We ran DFT-r2SCAN on Pt2Ga3 with Au on 4 of 8 Pt sites and Sn on 1 of 12 Ga sites (remark: it fails the test of stability) and found that its volume change on forming from the elements is -2.02 %, its heat of formation is -0.402 eV/atom and its energy above competing phases is 0.060 eV/atom. When Cu₆Sn₅ with 1 of 12 Cu atoms replaced by Ag is calculated with DFT-r2SCAN, the volume change on forming from the elements is -5.30 %, the heat of formation is -0.0290 eV/atom and the energy above competing phases is 0.019 eV/atom.